DFT-r2SCAN run on MnBe₂P₂ in #58 finished: cell volume V (Z = 2) = 135.4 Å³
PET-MAD-S 1.6 (machine-learned potential) run on thallium hexafluoroarsenate (TlAsF₆) in #148 finished: unit cell volume (hexagonal axes, 24 atoms) = 365.4 Å³
rVV10 run on AlBAs₂ in #187 finished: cell volume V (4 atoms) = 97.54 Å³
DFT-r2SCAN run on Cu3AsSe3 in R3c finished: unit-cell volume (hexagonal axes) = 812.1 Å³, number of atoms in the cell = 42, volume per atom = 19.34 Å³
DFT-r2SCAN run on ScAu₂Ga in #63 finished: unit cell volume = 291.5 Å³, number of atoms in the cell = 16
DFT-PBEsol run on Lu₃C₂ in #164 finished: volume of the unit cell = 91.13 Å³, number of atoms in the cell = 5, volume per atom = 18.23 Å³
DFT-r2SCAN run on TaW₄ in #87 finished: volume of the conventional unit cell (10 atoms) = 162.5 Å³
r2SCAN+D3(BJ) run on HfZrTiSe₅S in #8 finished: unit cell volume = 430.3 Å³, number of atoms in the cell = 18
DFT-PBE run on NbWMo in #42 finished: conventional cell volume (12 atoms) = 198.8 Å³
r2SCAN+rVV10 run on Ba₃NBr₃ in #12 finished: volume of the unit cell (Z = 4) = 980.3 Å³
DFT-r2SCAN run on rubidium germanium chloride (RbGeCl₃) in #31 finished: cell volume V = 297.3 Å³, number of formula units Z = 2
DFT-r2SCAN run on Y₂ScGe₂ in #62 finished: unit-cell volume = 487.8 Å³, number of atoms in the cell = 20
DFT-r2SCAN run on CsNiGe in #62 finished: cell volume (12 atoms) = 384.5 Å³
PET-OMAD-S (machine-learned potential) run on Na4KH5 in R-3m finished: volume of the unit cell (hexagonal axes, 30 atoms) = 456.4 Å³, volume per atom = 15.21 Å³
DFT-r2SCAN run on Pr₂CdO₂ in #139 finished: cell volume V = 220.0 Å³, number of atoms in the cell = 10
DFT-r2SCAN run on HfTaPdSi2 in Cm finished: unit-cell volume = 156.8 Å³, number of atoms in the cell = 10